First-principles data

We ran band alignment in G0W0 (on r²SCAN's bands) on a (100) slab of P5 Sc1 (space group No. 11) (atoms: as cut, against: InP) and found that its surface G₀W₀ ionisation potential (IP) is 3.06 eV, its surface electron affinity χ at the G_0W_0 level is 2.44 eV, its G0W0 conduction band offset relative to InP is 2.10 eV, its G0W0 valence band offset (hole barrier) from InP is -2.93 eV and its minimum carrier injection barrier from InP in G0W0 is -2.93 eV. When the (001) surface of KNaAl2Te2S2 (space group C2/c) (against: water) is calculated with band alignment in G0W0 (on r²SCAN's bands), the surface G₀W₀ ionisation potential (IP) is 6.70 eV, the surface electron affinity χ at the G_0W_0 level is 2.84 eV, the E_CBM − E(H⁺/H₂) at pH 7 (G0W0, vacuum energy scale) is 1.18 eV, the O₂/H₂O redox energy at pH 7 relative to the G0W0 quasiparticle VBM is 1.45 eV and the G₀W₀ minimum band-edge margin for overall water splitting at neutral pH on the lowest-energy surface is 1.18 eV.